First-principles data

Compound & Symmetry & System & Method & Remark & Result \\
\hline
film of Li$_2$Se(111) on Ag$_5$SbS$_4$(110) & - & - & r2SCAN+rVV10 & - & work per unit area to separate the interface into two free surfaces 0.341 J/m²; shortest interatomic distance across the interface 2.41 Å; interface dipole barrier -0.618 eV \\
NbS$_4$ & C2/c & N incorporated on the S sublattice (NS), 8f site, fractional coordinates 0.23, 0.31, 0.76 & r2SCAN+rVV10 with HSE06 band edges & - & unpaired electron number in the q = +1 state 0.00; unpaired electron number in the q = 0 state 1; unpaired electron number in the q = -1 state 0.00 \\
Ni$_4$Mg$_2$AsP$_3$ & Amm2 & sheared by +5.4% between the [100] and [001] axes & DFT-r2SCAN & - & lowest optical phonon frequency at Γ (imaginary shown as negative) 81.20 cm⁻¹ \\
γ-InSe & - & -1% [1$\bar{1}$00] uniaxial strain & r2SCAN+D3(BJ) & - & energy difference ΔE with respect to the unstrained lattice 0.556 meV/atom; applied uniaxial stress (σ > 0 for tension) -0.599 GPa \\
chalcopyrite InAgS$_2$ & - & bands: hse06, direction: fastest, kelvin: 300, field: 100, length: 50, height: 0.6 & ensemble Monte Carlo (on r2SCAN's valleys corrected by HSE06, with an input set by hand) & with an input chosen by hand, still rising where the simulation ends & peak electron drift velocity 1.72 10⁷ cm/s \\
orthorhombic ordered Ba$_{0.5}$Ca$_{0.5}$O & Pnma, #62 & (010) surface, t$_{film}$ = 9.2 Å & DFT-r2SCAN & - & surface energy σ 1.0 J/m² \\
Al$_3$Cu$_2$Ce & P6/mmm & - & DFT-r2SCAN & - & distance between the nearest copper and aluminum atoms 2.57 Å; distance between the nearest cerium and copper atoms 3.12 Å \\
ZnCdTeSe & Cc & valence-band holes & HSE06 with spin–orbit coupling & - & maximum power factor divided by relaxation time at 300 K 5.5 ×10¹⁰ W/(m K² s); maximum power factor divided by relaxation time at 600 K 18 ×10¹⁰ W/(m K² s); maximum power factor divided by relaxation time at 900 K 33 ×10¹⁰ W/(m K² s) \\
Zr3O & P6322 & Se substituting for O, 1 in 6 & DFT (LDA) & - & average DOS within approximately ±0.4 eV of the Fermi level 0.736 states/eV per atom \\
NbAg$_3$Br$_2$Cl$_6$ & C2/m & - & r2SCAN+rVV10 & - & VB1–VB2 splitting 0.01 eV \\
AlInO$_3$ & P6$_3$/mmc & valence-band holes & r2SCAN with spin–orbit coupling & - & thermoelectric power (TEP) at 600 K with doping of 1e+18 per cubic centimetre 824 μV/K; thermoelectric power (TEP) at 600 K with doping of 1e+19 per cubic centimetre 626 μV/K; thermoelectric power (TEP) at 600 K with doping of 1e+20 per cubic centimetre 428 μV/K; thermoelectric power (TEP) at 600 K with doping of 1e+21 per cubic centimetre 238 μV/K \\
PuSb$_2$ & Cmce & (001) surface, Sb termination above Pu & r2SCAN+rVV10 & - & local magnetic moment of the topmost Pu atoms 4.92 Bohr magnetons \\